DFT results

## InBN$_{2}$ [P$\bar{4}$m2, No. 115], (110) biaxial strain, ε = +0.5%
HSE06@PBE results
calculated minimum direct band gap: 1.928 eV

## ZnO, at 8 gigapascals
HSE06@PBE results
calculated minimum direct band gap: 2.691 eV
observed: ZnO (P63mc) at ambient pressure: band gap = 3.3 eV (298 K)